Pt₄Au (space group Immm); r2SCAN; ε′(633 nm) -22; imaginary part of the dielectric constant at a wavelength of 633 nm 21
La₄Ir₃ (space group I4̄3d); r2SCAN; ε′(633 nm) 5.8; imaginary part of the dielectric constant at a wavelength of 633 nm 20
SrMn₂Si₂ (space group I4/mmm); r2SCAN; ε′(633 nm) 15; imaginary part of the dielectric constant at a wavelength of 633 nm 19
Mg₂Rh₂In₃ (space group C2/m); r2SCAN; ε′(633 nm) -1.8; imaginary part of the dielectric constant at a wavelength of 633 nm 17
YScRh2 (space group Fm-3m); r2SCAN; ε′(633 nm) -4.1; imaginary part of the dielectric constant at a wavelength of 633 nm 10